compound, symmetry, method, result
tetragonal YZnRhGe2, "I-4m2, tetragonal", r2SCAN+rVV10, cell volume V 173.2 Å³; number of atoms in the cell 10
inverse perovskite Sc3InN, -, TM, cell volume V (5 atoms) 88.06 Å³; volume per atom 17.61 Å³
rhombohedral Sn2Si6C7Ge, "R3m, rhombohedral", DFT-r2SCAN, "cell volume V (hexagonal axes, 48 atoms) 613.5 Å³"
VRu4Ga3, I4/mmm, DFT-r2SCAN, cell volume V 214.2 Å³; number of formula units Z 2
tetragonal SrNiO2, "P4/mmm, tetragonal", optB88-vdW, cell volume V (4 atoms) 51.96 Å³; volume per atom 12.99 Å³
Hg2SSe, P-4m2, MS2, cell volume V 110.5 Å³; number of atoms in the cell 4
orthorhombic bismuth oxysulfide, "Pnnm, orthorhombic", DFT-PBEsol, cell volume V (Z = 2) 173.8 Å³; volume per atom 17.38 Å³
rhombohedral InGa6Sb7, "R3m, rhombohedral", DFT-r2SCAN, cell volume V (hexagonal axes) 1248 Å³; number of formula units Z 3
YAgTe2, P-421m, r2SCAN+rVV10, cell volume V (Z = 2) 234.5 Å³
trigonal KAu3Se2, "P-3m1, trigonal", r2SCAN+rVV10, cell volume V 161.6 Å³; number of formula units Z 1; volume per atom 26.94 Å³
tetragonal NaGdGa6, "P4/mmm, tetragonal", CHGNet 0.3.0 (machine-learned potential), cell volume V 157.5 Å³; number of formula units Z 1; volume per atom 19.69 Å³
Cs2HgF5, P4/mmm, r2SCAN+SOC, cell volume V (8 atoms) 186.8 Å³; volume per atom 23.35 Å³